{"formula": "ordered Ba0.5Ca0.5O", "sg": "P4/mmm", "xc": "DSH", "calculated bandgap [eV]": 4.90}
{"formula": "Na2CdGe2S6", "sg": "Cc", "xc": "SCAN", "calculated bandgap [eV]": 2.68}